Computed values

| Crystal | Symmetry | Method | Remark | Result |
|---|---|---|---|---|
| Ta2Ni3Ga | P63/mmc | DFT (PBE) | - | magnetic moment 0.00 μB per formula unit |
| RuOs2O6 | Pbcn, orthorhombic | DFT (r2SCAN) | - | net magnetic moment 0.00 μB per formula unit |
| Hf2TaFe8Al | P-4m2, tetragonal | revTPSS | - | net moment 13.12 μB/formula unit |
| BaSrVO4 | Cmcm, orthorhombic | DFT (r2SCAN) | other calculations of this phase find no net moment | total spin moment per formula unit 1.00 μB |
| RbOsF6 | R-3m | HSE06+SOC | other calculations of this phase find no net moment | net magnetic moment 2.86 μB per formula unit |
| Mg3ScO4 | Cmmm | DFT (r2SCAN) | - | net magnetic moment 0.00 μB per formula unit |
| MgFeO(BO3) | Pnma | r²SCAN+U | - | magnetic moment 0.00 μB/formula unit |
| HfSe2S | P21/m | hybrid DFT (HSE06) | - | magnetic moment 0.00 μB/formula unit |
| GdRu2B2 | Fddd | optPBE-vdW | - | net magnetic moment per formula unit 6.98 μB |
| CaScSi | I4/mmm, tetragonal | DFT (r2SCAN) | - | total magnetic moment 0.00 μB/formula unit |
| CrCo3Ni2 | C2/m | DFT (r2SCAN) | - | net magnetic moment 2.9 μB/formula unit |
| MgZn4Te5 | I-4m2, tetragonal | r²SCAN+rVV10 | - | total magnetic moment per formula unit 0.00 μB |
| BaAlO2I | C222_1, orthorhombic | r²SCAN+rVV10 | - | net moment per formula unit 0.00 μB |
| MnIr3Al4 | Pmmm, orthorhombic | DFT (r2SCAN) | - | total magnetic moment per formula unit 2.83 μB |
| Bi2Pd3RhO8 | P-1, triclinic | DFT (r2SCAN) | - | magnetic moment 0.00 μB per formula unit |
| Bi2O2(C4O4) | C2/m, monoclinic | r²SCAN+rVV10 | - | magnetic moment 0.00 μB/formula unit |